DFT results

* Sr2Mg6Ga3 (P-62m): DFT-r2SCAN average Bader charge of Sr 1.35 e, average Bader charge of Mg 0.97 e, average Bader charge of Ga -2.83 e
* sodium borohydride (NaBH4) (P42/nmc), substitutional Sr impurity at the Na site: r2SCAN with HSE06 band edges number of unpaired electrons in the +1 charge state 0.00, number of unpaired electrons in the 0 charge state 1, number of unpaired electrons in the -1 charge state 0.00
* gamma-Au5Zn8(100) slab, half a layer of Au termination above 2 Zn: DFT-r2SCAN work function Φ 4.5 eV
* tellurium (Te) (R-3m): r2SCAN+rVV10 hole eff. mass (ab plane) 0.44 m0, m_h* (∥ c) 0.42 m0 [lab value: Te (P3121): hole mass 0.264 m_e (single crystal, along c, low temperature, small systematic error from permittivity used, cyclotron resonance); Te (trigonal, P3121): hole mass 0.114 m_e (in the basal plane)]
* Hf3Si2(110) deposited on PbO(100): r2SCAN+rVV10 (remark: this method failed a lab check: work of separation) interface separation energy 1.58 J m⁻²
* titanium monosulfide (TiS) (P-6m2), substitutional Cl impurity at the S site, 1 out of 27: DFT-PBEsol mean density of states in a window of roughly ±0.4 eV centred on E_F 0.320 states/eV per atom
* HfSe2/ZrSeS vdW heterojunction: r2SCAN+rVV10 with HSE06 band edges ΔE_c (HfSe2 relative to ZrSeS) 0.112 eV
* MoAlGe (P3212): DFT-r2SCAN Mo 4d electron count per atom (filled states) 5.6, barycentre of the filled part of the Mo 4d band referenced to the Fermi energy -2.31 eV, Al 3p electron count per atom (filled states) 2.0, barycentre of the filled part of the Al 3p band referenced to the Fermi energy -4.21 eV, Ge 4s electron count per atom (filled states) 1.2, barycentre of the filled part of the Ge 4s band referenced to the Fermi energy -9.00 eV
* alpha-SrSiO3 (C2/c), interstitial Si: DFT-HSE06 (remark: further charges may be stable) (+4/+2) CTL above the VBM 2.65 eV, (+4/+2) CTL below the CBM 3.77 eV, (+2/+1) CTL above the VBM 4.57 eV, (+2/+1) CTL below the CBM 1.85 eV, (+1/0) CTL above the VBM 4.81 eV, (+1/0) CTL below the CBM 1.61 eV
* β-yttrium disilicate, temperature: 300, grain: 20, mass of: Y, mass: 114.8: Boltzmann equation in the hybrid HSE06, with Y's mass set to 114.8 direction-averaged κ_L (20 nm grains, 300 K, HSE06 phonon BTE, one element's mass modified) 3.56 W/m-K
* C7H5Br2O2Re (P21/m): r2SCAN+rVV10 mean on-site force constant Φ_ii of Re 614 N/m, mean on-site force constant Φ_ii of H 230 N/m, mean on-site force constant Φ_ii of C 747 N/m, mean on-site force constant Φ_ii of O 571 N/m, mean on-site force constant Φ_ii of Br 73 N/m
* BaAg(SeO4)2 (P-1): r2SCAN shifted to the HSE06 gap refractive index n (λ → ∞) 1.91, optical dielectric constant 3.63, refractive index at 589 nm 2.01, birefringence Δn at long wavelengths 0.208, refractive-index anisotropy at 589 nm 0.327, direct absorption edge (α = 1 μm⁻¹) 2.38 eV